Computed values

rhombohedral TmTlSe2 in #166, T = 300 K; r2SCAN+rVV10; a-axis lattice thermal conductivity of a single 100 nm grain: 1.4 W m-1 K-1; intragranular κ_lat along the b axis (grain size 100 nm): 1.4 W m-1 K-1; grain-interior phonon thermal conductivity parallel to c at 100 nm grain size: 0.87 W m-1 K-1